DFT results

| compound | symmetry | theory | result |
|---|---|---|---|
| trigonal Rb2Sr6Pd | P-3m1 | r²SCAN+rVV10 | unit cell volume (9 atoms) 495.4 Å³ |
| orthorhombic YNbSi4 | Amm2 | PBE | unit-cell volume 207.6 Å³; number of atoms in the cell 12 |
| monoclinic Hf4Ir3Au | Pm | BEEF-vdW | cell volume 149.5 Å³; number of atoms in the cell 8; volume per atom 18.69 Å³ |
| monoclinic PbZn3Se2Te2 | Cm | PBEsol | unit cell volume (16 atoms) 442.4 Å³ |
| tetragonal Si24O48(O2) | P4/mmm | r2SCAN | unit-cell volume 1686 Å³; number of atoms in the cell 74 |
| tetragonal Ba2TiSnO6 | P4/mmm | PET-MAD-S 1.6+D3(BJ) (machine-learned potential) | volume of the unit cell 133.3 Å³; number of atoms in the cell 10 |
| orthorhombic SrIn2Ga | Amm2 | r2SCAN | unit-cell volume 426.2 Å³; number of atoms in the cell 16 |
| tetragonal Ti7MnAl24 | P4mm | r2SCAN | unit cell volume 495.4 Å³; number of atoms in the cell 32 |